Computed values

Ba3Pd4Sb4 (C2/m); r²SCAN+rVV10; theoretical electronic band gap: 0.00 eV
W(100) (Im-3m) on a cubic Cr(100) substrate; r²SCAN+rVV10; ideal work of separation (W_sep): 3.97 J/m^2; closest atomic contact across the interface: 2.36 Å